Simulation summary

[r²SCAN+rVV10] C11H10N2O3S (P-1, No. 2): effective mass of electrons at an angle of 11° to [1−10] = 1.7 mₑ, electron effective mass along a direction 14° from the reciprocal axis c* = 2.1 mₑ, effective mass of electrons at an angle of 13° to [110] = 24 mₑ
[r2SCAN meta-GGA] Y6MnSi2S14 (P3, No. 143): conduction-band effective mass parallel to the ab plane = 1.3 mₑ, electron effective mass along c = 0.72 mₑ
[r²SCAN+U+rVV10] Cs3FeBr5 (I4/mcm, No. 140): electron effective mass along c = 9.6 mₑ
[r²SCAN+rVV10] K2NpI6 (R-3): conduction-band effective mass parallel to the ab plane = 6.6 mₑ
[r²SCAN+rVV10] TlNbH2Cl8 (P-1, No. 2): effective mass of electrons (16° from the normal to the a–c plane) = 1.8 mₑ, electron m* at 16° relative to the a axis = 3.5 mₑ, electron effective mass along a direction 2° from the reciprocal axis c* = 13 mₑ
[r²SCAN+U] V2OF5 (P1): effective mass of electrons at an angle of 14° to [011] = 6.5 mₑ, electron effective mass at 14° from the normal to the bc plane = 21 mₑ, effective mass of electrons at an angle of 2° to [01−1] = 39 mₑ
[r2SCAN meta-GGA] N2H9InP2O8 (Fdd2): electron effective mass along c = 0.43 mₑ, conduction-band effective mass along a = 0.48 mₑ, electron effective mass along the b axis = 0.50 mₑ
[r2SCAN meta-GGA] Na3GaP2 (Ibam): electron effective mass along c = 0.51 mₑ, conduction-band effective mass along a = 0.59 mₑ, electron effective mass along the b axis = 0.66 mₑ
[r2SCAN meta-GGA] La3AuGeS7 (P6_3, No. 173): conduction-band effective mass parallel to the ab plane = 1.4 mₑ, electron effective mass along c = 0.83 mₑ
[r2SCAN meta-GGA] RhPTe (Pca2_1, No. 29): conduction-band effective mass along a = 0.97 mₑ, electron effective mass along the b axis = 1.2 mₑ, electron effective mass along c = 1.2 mₑ
[r2SCAN meta-GGA] Sr3LaRhO6 (R-3c, No. 167): conduction-band effective mass parallel to the ab plane = 4.9 mₑ, electron effective mass along c = 3.0 mₑ
[r2SCAN meta-GGA] Sr3Cu3(PO4)4 (P2_1/c, No. 14): electron effective mass along the b axis = 8.9 mₑ
[r²SCAN+U+rVV10] Rb3LiCr2Br9 (P-3m1, No. 164): conduction-band effective mass parallel to the ab plane = 0.51 mₑ, electron effective mass along c = 0.77 mₑ
[r²SCAN+rVV10] C4H2N5NaO (P2_1/c, No. 14): conduction-band effective mass along a = 3.6 mₑ, effective mass of electrons along the ab-plane normal = 32 mₑ
[r²SCAN+rVV10] C17H14O4 (P-1, No. 2): effective mass of electrons (8° from the normal to the a–c plane) = 1.1 mₑ, effective mass of electrons at an angle of 8° to [101] = 5.5 mₑ, electron effective mass at 28° from the normal to the bc plane = 34 mₑ
[r²SCAN+rVV10] BaPb2Cl6 (P-31m, No. 162): conduction-band effective mass parallel to the ab plane = 0.61 mₑ, electron effective mass along c = 1.5 mₑ
[r2SCAN meta-GGA] NdMoReO8 (P21/c): effective mass of electrons at an angle of 18° to [10−1] = 2.8 mₑ, electron effective mass along the b axis = 3.8 mₑ, effective mass of electrons at an angle of 24° to [101] = 8.2 mₑ
[r²SCAN+rVV10] C28H16Cu2F8N2O10 (P-1, No. 2): me* at 2° from b = 6.9 mₑ
[r2SCAN meta-GGA] RaSiH6 (R-3m): conduction-band effective mass parallel to the ab plane = 0.27 mₑ, electron effective mass along c = 0.57 mₑ
[r²SCAN+rVV10] K2TeSe3 (P2_1/c, No. 14): electron effective mass at 4° from the c axis = 0.53 mₑ, electron effective mass along the b axis = 1.1 mₑ, electron effective mass at 4° from the normal to the bc plane = 3.5 mₑ
[r²SCAN+rVV10] Cs3ZnI5 (Pnma, No. 62): electron effective mass along the b axis = 0.36 mₑ, electron effective mass along c = 0.64 mₑ, conduction-band effective mass along a = 0.73 mₑ
[r²SCAN+U] Ba2ZrMoO6 (I4/mmm, No. 139): conduction-band effective mass parallel to the ab plane = 0.43 mₑ
[r2SCAN meta-GGA] CsHgF4 (C2/c, No. 15): electron effective mass along c = 3.3 mₑ, electron effective mass along the b axis = 5.4 mₑ
[r2SCAN meta-GGA] SrPuO5 (C2/c, No. 15): electron effective mass along c = 8.4 mₑ
[r2SCAN meta-GGA] Ca2SiF8 (C2/m, No. 12): electron effective mass along the b axis = 0.50 mₑ, effective mass of electrons at an angle of 21° to [101] = 0.63 mₑ, effective mass of electrons at an angle of 19° to [10−1] = 0.72 mₑ
[r²SCAN+rVV10] C6H5IO (P2_1/c, No. 14): electron effective mass along a direction 4° from the reciprocal axis c* = 0.55 mₑ, electron m* at 4° relative to the a axis = 2.0 mₑ, electron effective mass along the b axis = 4.1 mₑ
[r²SCAN+rVV10] holmium bromide (C2/m, No. 12): electron effective mass along the b axis = 0.73 mₑ, effective mass of electrons at an angle of 9° to [101] = 0.92 mₑ, effective mass of electrons at an angle of 11° to [10−1] = 1.8 mₑ
[r2SCAN meta-GGA] CaNpTiO6 (P-31c, No. 163): conduction-band effective mass parallel to the ab plane = 9.3 mₑ
[r2SCAN meta-GGA] Na2Pb(BO3)2 (R-3): conduction-band effective mass parallel to the ab plane = 0.63 mₑ, electron effective mass along c = 0.80 mₑ
[r2SCAN meta-GGA] BiAl2S4 (P4/nnc): conduction-band effective mass parallel to the ab plane = 3.3 mₑ, electron effective mass along c = 2.1 mₑ
[r²SCAN+U] TlCeBr4 (C2/c, No. 15): electron effective mass along c = 27 mₑ
[r²SCAN+U] LaMgFe2O6 (P1, No. 1): effective mass of electrons at an angle of 6° to [110] = 0.28 mₑ, electron effective mass at 3° from the c axis = 1.1 mₑ, effective mass of electrons at an angle of 8° to [1−10] = 1.9 mₑ